Calculations on C5H6O6U [P21/c] with r²SCAN+rVV10 yield an effective density of states in the valence band at 300 K of 1.5e+21 cm^-3 and a valence-band separation E_v1 − E_v2 of 0.00 eV.

Calculations on orthorhombic MgS5Sr2U [Cmc2_1, orthorhombic] with DFT (r2SCAN) yield an effective density of states in the valence band at 300 K of 6.2e+19 cm^-3, a separation of the two highest valence bands in the VBM spin channel of 0.00 eV and an E_VBM − E_VBM(opposite spin) of 1.54 eV.